First-principles data

With r2SCAN+rVV10, we obtain for RuRb2BrCl5 in I4mm a Ru–Cl nearest-neighbor distance of 2.33 Å, a Ru–Br nearest-neighbor distance of 2.49 Å and a Rb–Br nearest-neighbor distance of 3.49 Å.